When TaNb3Ru4 (Imm2) is calculated with RPA@r2SCAN, the mixing enthalpy with respect to Cmmm TaRu and Cmmm NbRu is -7.060 meV atom⁻¹.
We ran r²SCAN on tetragonal FrF2 (#139) and found that its net magnetization is 0.00 Bohr magnetons per atom.
We ran HSE06 with spin–orbit coupling on triclinic PdSi3P2 (#1) and found that its undoped σ/τ along the least conducting axis at 300 K is 0.00048 ×10¹⁸ per Ω m s, its undoped σ/τ along the least conducting axis at 600 K is 0.047 ×10¹⁸ per Ω m s and its undoped σ/τ along the least conducting axis at 900 K is 0.32 ×10¹⁸ per Ω m s.
We ran r²SCAN on orthorhombic TaMoCoPt (#47) and found that its formation enthalpy is -0.26 eV per atom.
We ran r2SCAN+rVV10 on triclinic CaHg3As6O18Br2 (#2) and found that its mean atomic volume is 13.0 Å³ per atom.
When tetragonal MoNi2Pd (#123) is calculated with r²SCAN, the interband imaginary permittivity ε″ at 0.5 eV is 91, the interband imaginary permittivity ε″ at 0.75 eV is 79, the interband imaginary permittivity ε″ at 1 eV is 64, the interband imaginary permittivity ε″ at 1.25 eV is 41, the interband imaginary permittivity ε″ at 1.5 eV is 34 and the interband imaginary permittivity ε″ at 2 eV is 29.
When orthorhombic Sr2CaPd (#62) is calculated with G0W0 from r2SCAN, the τ_e at 2 eV (G₀W₀) is 3.12 fs, the inelastic mean free path (IMFP) of 2 eV electrons from G₀W₀ is 0.5 nm, the inelastic mean free path (IMFP) of 5 eV electrons from G₀W₀ is 0.2 nm, the G0W0 hole lifetime at 2 eV is 4.0 fs and the hole IMFP at 2 eV (G0W0) is 1.1 nm.
We ran r²SCAN on half-Heusler ScPdBi (temperature: 600 K) and found that its phonon frequency at which cumulative κ_lat reaches 50% of the total is 41 cm⁻¹ and its phonon frequency at which cumulative κ_lat reaches 90% of the total is 83 cm⁻¹.
When a configurationally random alloy of Ba5V2.5Cr2.5O14 (#164) is calculated with r2SCAN+U (remark: The cell didn't keep the structure that is given, since the atoms of one kind of site moved 0.15 Å together, so its values are those of a distorted form), the average V–O bond length is 1.93 Å and the average Cr–O bond length is 1.93 Å.
We ran r2SCAN+rVV10 on orthorhombic RbZnNpTe3 (#63) and found that its energy above hull (E_hull) is 4 meV atom⁻¹, its atomisation energy per atom is 3.62 eV per atom, its crystallographic density D_x is 6.08 g/cc and its heat of formation with spin-orbit effects included is -1.055 eV per atom.
We ran r²SCAN on Sr3Cu2Cd2P4 (P-3m1) and found that its energy above hull (E_hull) is 17 meV atom⁻¹, its atomisation energy per atom is 3.47 eV per atom and its crystallographic density D_x is 5.04 g/cc.
When a vacancy on the S sublattice (VS) in orthorhombic SrCuScSe2S (#63) (growth conditions most conducive to defect formation) is calculated with r2SCAN with HSE06 band edges (remark: further charges may be stable), the formation energy (charge +2, Fermi level at VBM) is 1.10 eV, the formation energy (charge +1, Fermi level at VBM) is 1.91 eV and the formation energy (charge 0, Fermi level at VBM) is 2.36 eV.
When n-type carriers in tetragonal RbZn4P3 (#123) is calculated with HSE06 with spin–orbit coupling, the peak τ-scaled power factor σS²/τ at 300 K is 5.6 ×10¹⁰ W/(m K² s), the peak τ-scaled power factor σS²/τ at 600 K is 11 ×10¹⁰ W/(m K² s) and the peak τ-scaled power factor σS²/τ at 900 K is 16 ×10¹⁰ W/(m K² s).
When orthorhombic Au3Ag (#69) is calculated with mBEEF, the DOS near E_F (about ±0.4 eV) is 0.274 states/eV per atom.
When rhombohedral KPtF6 (#166) is calculated with r²SCAN, the net magnetization is 0.098 T and the spin polarization ratio at the Fermi level is -100 %.
We ran r²SCAN on vanadium at the Sn position in orthorhombic Sr2SnO4 (#64) (1 out of 4) and found that its net spin magnetic moment per cell is 1 Bohr magnetons and its largest local magnetic moment (spin contribution) is 0.851 Bohr magnetons.
We ran PBEsol on trigonal SrLaPt2P2 (#164) and found that its min. optical phonon freq. at Γ (imag. as negative) is 67.51 cm⁻¹.
We ran r²SCAN on a neutral vacancy on the O sublattice (VO) (next to 2 Fe) in trigonal Ba3HfFe2O9 (#164) (relative to the pure elements, supercell of 30 atoms) and found that its formation enthalpy is 1.38 eV.
When TlPuV2O8 (C2/m) is calculated with r2SCAN+U, the energy above hull (E_hull) is 67 meV atom⁻¹ and the crystallographic density D_x is 5.21 g/cc.
We ran r²SCAN on orthorhombic Sn2HfSiO8 (#65) and found that its min. optical phonon freq. at Γ (imag. as negative) is 79.03 cm⁻¹, its average lattice thermal conductivity at 300 K is 13.63 W/m·K and its orientation-averaged phonon thermal conductivity at 300 K for isotopically pure material is 13.84 W/m·K.
When a Sm substitutional on In in Sc3InS6 (R3) (growth conditions giving the lowest defect formation energy) is calculated with r2SCAN with HSE06 band edges, the formation energy (charge +2, Fermi level at VBM) is 0.33 eV and the formation energy (charge 0, Fermi level at VBM) is 0.32 eV.
When rhombohedral CoNiCu2 (#160) is calculated with r²SCAN, the distance between the nearest cobalt and nickel atoms is 2.46 Å and the d_NN(Cu–Cu) is 2.49 Å.
When orthorhombic Ti2Nb5Ru (#55) is calculated with r²SCAN, the DOS at E_F is 1.20 per eV per atom.
We ran r2SCAN with spin–orbit coupling on hole transport in half-Heusler TaRhSn (remark: The undoped crystal's own electrons and holes change the coefficient by 10 μV/K or more up to 10¹⁸ per cm³ at 900 K, and the second set's often at heavier doping and lower temperature too. Those values hang on the gap, and on giving electrons and holes the same relaxation time. HSE06 gives these bands a gap of 1.45 eV) and found that its peak τ-scaled power factor σS²/τ at 300 K is 41 ×10¹⁰ W/(m K² s), its peak τ-scaled power factor σS²/τ at 600 K is 110 ×10¹⁰ W/(m K² s) and its peak τ-scaled power factor σS²/τ at 900 K is 140 ×10¹⁰ W/(m K² s).